First-principles data

| crystal | symmetry | case | method | work function Φ [eV] |
|---|---|---|---|---|
| ZnSr4 | No. 139 | (001) slab | DFT (r2SCAN) | 2.86 |
| copper vanadium selenide (Cu3VSe4) | No. 121 | (001) slab | DFT (r2SCAN) | 5.43 |
| MoVTa4 | No. 123 | (110) slab, 9.0 Å film | DFT (PBEsol) | 4.77 |
| Lu2GeTe | No. 141 | (101) slab | r2SCAN+rVV10 | 3.89 |
| Pt2CoGa | I4/mmm | (112) surface | DFT (r2SCAN) | 4.90 |
| Mo4W3Nb2 | No. 139 | (103) slab | DFT (r2SCAN) | 3.98 |
| SnCdCa | No. 189 | (0001) slab, terminated by Cd3Sn2 over Ca3Sn | DFT (r2SCAN) | 4.66 |
| NiScSi | No. 62 | (100) slab, terminated by Sc over Ni | DFT (r2SCAN) | 2.69 |